Simulation summary

DD-r2SCANH with spin-orbit coupling predicts that Hg3B2O6 in R-3c, #167 has a minimum direct energy gap less the fundamental gap with the dielectric-dependent hybrid DD-r²SCANH of 0.11 eV.
DFT-PBE gives SnZnAs2 in Pna21, #33 a theoretical density of 5.28 g/cm³, a formation energy with respect to competing phases of 13 meV per atom, an energy of cohesion of 2.73 eV per atom and a D(EF) of 0.002 per eV per atom. Measurements on SnZnAs2 (I-42d) find a density of 5.53 g/cm³ (298 K, pycnometry).